r²SCAN run on La2Zn2Al (space group Cmmm) finished: 450 nm reflectance = 60 %, 550 nm reflectance = 60 %, 633 nm reflectance = 58 %, 650 nm reflectance = 59 %